Calculated properties

r²SCAN with HSE06 band edges predicts that C on S's site in zinc-blende ZnS (F-43m) (in the growth that favours it most) has a formation energy at the VBM for charge state +2 of 3.64 eV, a formation energy at the VBM for charge state +1 of 4.01 eV, a formation energy at the VBM for charge state 0 of 4.46 eV and a formation energy at the VBM for charge state -1 of 5.45 eV.